DFT results

Compound  Symmetry  Case  Functional  Result
rhombohedral Ga2PdSr  R-3m, No. 166  -  HLE17  density of states within about 0.2 eV of the Fermi level 0.812 states/eV per atom; mean Fermi velocity 4.468 10⁵ m/s
tetragonal NdOCl  P4/nmm, No. 129  T/K = 300  r²SCAN  lattice thermal conductivity within one 100 nm grain (a) 6.2 W/(m K); lattice thermal conductivity within one 100 nm grain (b) 6.2 W/(m K); lattice thermal conductivity within one 100 nm grain (c) 1.5 W/(m K)
CsHPO3F  P-1  -  r²SCAN  field gradient Vzz (Cs) -3.32 ×10²¹ V/m²; field gradient's asymmetry (Cs) 0.69; quadrupole coupling size (Cs) 0.276 MHz; highest NQR line (Cs) 0.056 MHz; field gradient Vzz (H) 2.05 ×10²¹ V/m²; field gradient's asymmetry (H) 0.14
α-GeTe  R3m  -  r²SCAN+rVV10  electrons per atom (filled shells, Ge 4s) 1.9; band centre from the valence band top (filled shells, Ge 4s) -7.58 eV; electrons per atom (filled shells, Ge 4p) 2.2; electrons per atom (filled shells, Te 5s) 1.8; band centre from the valence band top (filled shells, Te 5s) -11.61 eV; electrons per atom (filled shells, Te 5p) 4.1